Simulation summary

Compound	Space group	Method	Result
K3ZnNi2F9	P-3m1	r2SCAN+U	electron density-of-states effective mass 7.3 mₑ; effective density of states in the conduction band at 300 K 4.9e+20 per cm³; energy separation to the next conduction band of the same spin 0.10 eV; effective mass of holes 10 mₑ; mh* (DOS) 21 mₑ; effective DOS Nv (T = 300 K) 2.5e+21 per cm³
Cu2 Hf3 Se8 Tl2	C2/m, monoclinic	r2SCAN+rVV10	electron density-of-states effective mass 1.0 mₑ; effective density of states in the conduction band at 300 K 2.5e+19 per cm³; energy separation to the next conduction band 0.04 eV; effective mass of holes 0.52 mₑ; mh* (DOS) 1.7 mₑ; effective DOS Nv (T = 300 K) 5.6e+19 per cm³
Co1 Cr2 Ga1 O6	R3, rhombohedral	r2SCAN+U	electron density-of-states effective mass 2.0 mₑ; effective density of states in the conduction band at 300 K 7e+19 per cm³; energy separation to the next conduction band of the same spin 0.40 eV; energy of the opposite-spin conduction band minimum above the CBM 0.32 eV; effective mass of holes 6.6 mₑ; mh* (DOS) 11 mₑ
BaZnS2	Pnma	r2SCAN+rVV10	electron density-of-states effective mass 0.48 mₑ; effective density of states in the conduction band at 300 K 8.5e+18 per cm³; energy separation to the next conduction band 0.38 eV; effective mass of holes 0.72 mₑ; mh* (DOS) 1.3 mₑ; effective DOS Nv (T = 300 K) 3.8e+19 per cm³
Cd1 K2 O4 Pd1	P2/m, monoclinic	r2SCAN meta-GGA	electron density-of-states effective mass 6.5 mₑ; effective density of states in the conduction band at 300 K 4.1e+20 per cm³; energy separation to the next conduction band 0.92 eV; effective mass of holes 1.3 mₑ; mh* (DOS) 1.6 mₑ; effective DOS Nv (T = 300 K) 5e+19 per cm³
ordered LaBr₀.₅Cl₂.₅	Pm, monoclinic	r2SCAN+rVV10	electron density-of-states effective mass 27 mₑ; effective density of states in the conduction band at 300 K 3.5e+21 per cm³; energy separation to the next conduction band 0.00 eV; effective mass of holes 2.5 mₑ; mh* (DOS) 4.3 mₑ; effective DOS Nv (T = 300 K) 2.3e+20 per cm³
Al2 Ca1 Ge2 O8	P3̄, trigonal	r2SCAN meta-GGA	electron density-of-states effective mass 0.45 mₑ; effective density of states in the conduction band at 300 K 7.6e+18 per cm³; energy separation to the next conduction band 2.00 eV; effective mass of holes 10 mₑ; mh* (DOS) 15 mₑ; effective DOS Nv (T = 300 K) 1.4e+21 per cm³
Na2 O7 Si2 Sn1	P1̄, triclinic	r2SCAN meta-GGA	electron density-of-states effective mass 0.46 mₑ; effective density of states in the conduction band at 300 K 7.8e+18 per cm³; energy separation to the next conduction band 1.63 eV; effective mass of holes 3.5 mₑ; mh* (DOS) 5.0 mₑ; effective DOS Nv (T = 300 K) 2.8e+20 per cm³
Pu3 S8 Ti1 Tl4	R3̄m, rhombohedral	r2SCAN+rVV10	electron density-of-states effective mass 9.6 mₑ; effective density of states in the conduction band at 300 K 7.5e+20 per cm³; energy separation to the next conduction band of the same spin 0.00 eV; energy of the opposite-spin conduction band minimum above the CBM 0.37 eV; effective mass of holes 8.9 mₑ; mh* (DOS) 8.8 mₑ
Ac1 Ni1 O6 Ru1	P312, trigonal	r2SCAN+U	electron density-of-states effective mass 14 mₑ; effective density of states in the conduction band at 300 K 1.4e+21 per cm³; energy separation to the next conduction band of the same spin 0.16 eV; effective mass of holes 17 mₑ; mh* (DOS) 18 mₑ; effective DOS Nv (T = 300 K) 1.9e+21 per cm³
Gd1 Ni2 O4	C2/c, monoclinic	r2SCAN+U	electron density-of-states effective mass 14 mₑ; effective density of states in the conduction band at 300 K 1.3e+21 per cm³; energy separation to the next conduction band of the same spin 0.15 eV; effective mass of holes 9.2 mₑ; mh* (DOS) 13 mₑ; effective DOS Nv (T = 300 K) 1.1e+21 per cm³
Sc2 Se3	P2₁/m, monoclinic	r2SCAN+rVV10	electron density-of-states effective mass 3.0 mₑ; effective density of states in the conduction band at 300 K 1.3e+20 per cm³; energy separation to the next conduction band 0.00 eV; effective mass of holes 0.73 mₑ; mh* (DOS) 0.99 mₑ; effective DOS Nv (T = 300 K) 2.5e+19 per cm³
Fe1 Ge1 O1 Te1	P2₁2₁2₁, orthorhombic	r2SCAN meta-GGA	electron density-of-states effective mass 0.44 mₑ; effective density of states in the conduction band at 300 K 7.4e+18 per cm³; energy separation to the next conduction band of the same spin 0.60 eV; effective mass of holes 0.39 mₑ; mh* (DOS) 0.94 mₑ; effective DOS Nv (T = 300 K) 2.3e+19 per cm³
C₁₂H₆N₂O₄Pb	Pmn2₁, orthorhombic	r2SCAN+rVV10	electron density-of-states effective mass 2.0 mₑ; effective density of states in the conduction band at 300 K 6.8e+19 per cm³; energy separation to the next conduction band 0.07 eV; effective mass of holes 2.2 mₑ; mh* (DOS) 2.2 mₑ; effective DOS Nv (T = 300 K) 8.3e+19 per cm³
SrLa2Fe2O7	I4mm	r2SCAN+U	electron density-of-states effective mass 19 mₑ; effective density of states in the conduction band at 300 K 2.1e+21 per cm³; energy separation to the next conduction band of the same spin 0.00 eV; effective mass of holes 0.93 mₑ; mh* (DOS) 4.0 mₑ; effective DOS Nv (T = 300 K) 2e+20 per cm³
TmHI2	R3m	r2SCAN+rVV10	electron density-of-states effective mass 3.8 mₑ; effective density of states in the conduction band at 300 K 1.9e+20 per cm³; energy separation to the next conduction band 0.65 eV; effective mass of holes 1.0 mₑ; mh* (DOS) 1.8 mₑ; effective DOS Nv (T = 300 K) 6.2e+19 per cm³